r²SCAN+rVV10 predicts that C₆H₆Br₂Cl₂CuN₄ [P2₁/c] has a depth of the other spin channel's band edge below the valence band maximum of 0.18 eV and an opposite-spin conduction band edge above the CBM of 2.76 eV.